Simulation summary

Formula, Space group, Method, Result
AlCaGe, P-62m, r2SCAN, conventional cell volume (18 atoms) 409.5 Å³
bcc vanadium metal, -, PET-OMat-S (machine-learned potential), unit cell volume 26.87 Å³; number of atoms in the cell 2
ordered ZnTe0.25Se0.5S0.25, P-42m, PW91, cell volume V 197.5 Å³; number of atoms in the cell 8
Cu3MgO4, P-43m, PBE, unit cell volume 94.82 Å³; number of atoms in the cell 8
ZnAl, R-3m, LDA, conventional cell volume (hexagonal axes) 88.44 Å³; number of formula units Z 3
NaLaMgTeO6, P21/m, HSE06+D3, volume of the unit cell 234.0 Å³; number of formula units Z 2
Cu3Pt, Pm-3m, MEAM (force field), cell volume 50.87 Å³; number of formula units Z 1
TaRb2SCl5, I4mm, HSE06, volume of the conventional unit cell 543.2 Å³; number of atoms in the cell 18
CoNi2Cu2, R3m, EAM (force field), volume of the conventional unit cell (hexagonal axes) 169.6 Å³; number of formula units Z 3
ThTaN3, Pnma, r2SCAN, unit cell volume 262.0 Å³; number of formula units Z 4
PdCs2C2, P-3m1, PBE, unit cell volume (Z = 1) 151.2 Å³
TaB (tantalum monoboride), Cmcm, r2SCAN, cell volume (Z = 4) 89.82 Å³; volume per atom 11.23 Å³
CaLiN, Pnma, PBE, volume of the conventional unit cell (Z = 4) 172.4 Å³; volume per atom 14.37 Å³
Pt3Th, P63/mmc, r2SCAN+SOC, volume of the unit cell 150.0 Å³; number of formula units Z 2
Cs2Si2S5, P21/m, HSEsol, cell volume (Z = 4) 1207 Å³
Rh3Ce, Pm-3m, PBE, cell volume 66.92 Å³; number of formula units Z 1; volume per atom 16.73 Å³
ordered TaMoS3.5Se0.5, Cm, r2SCAN+D3(BJ), cell volume V 456.3 Å³; number of atoms in the cell 24
Cu6LiGe, P-6m2, r2SCAN+rVV10, unit cell volume (8 atoms) 94.76 Å³
IrW, P4/mmm, r2SCAN+rVV10, unit cell volume 29.54 Å³; number of formula units Z 1
Au6K7, I4/mmm, PBE, cell volume V (Z = 2) 915.2 Å³
MnMg2H7, Imm2, PBEsol, volume of the conventional unit cell (Z = 2) 141.8 Å³
PtNa2Cl6, Fm-3m, LDA, conventional cell volume (Z = 4) 793.2 Å³
Zn3CuO3, Cmc21, r2SCAN, conventional cell volume (140 atoms) 1674 Å³
TiS2 (titanium(IV) sulfide), P-3m1, PBE+D3(BJ), unit cell volume (3 atoms) 53.79 Å³
Al2SiB2, Pnma, r2SCAN, unit cell volume 248.4 Å³; number of formula units Z 4; volume per atom 12.42 Å³
PdCuSn2, P-3m1, PBEsol, cell volume V 227.8 Å³; number of formula units Z 3
CdHgIn2Al2O8, Pm, PET-OMAD-S (machine-learned potential), unit cell volume (14 atoms) 172.7 Å³; volume per atom 12.34 Å³
SnVHf10Sb4, I422, r2SCAN, volume of the conventional unit cell 679.4 Å³; number of formula units Z 2
KLaTiO4, P4/nmm, r2SCAN, volume of the conventional unit cell 198.7 Å³; number of atoms in the cell 14
SnKSb, P3m1, r2SCAN+rVV10, conventional cell volume 107.9 Å³; number of atoms in the cell 3; volume per atom 35.96 Å³
Ge3C, P63mc, PET-OMat-S (machine-learned potential), cell volume V (Z = 2) 140.8 Å³
SnTiSrBaO6, Pmmm, PBEsol, unit cell volume (Z = 1) 129.5 Å³; volume per atom 12.95 Å³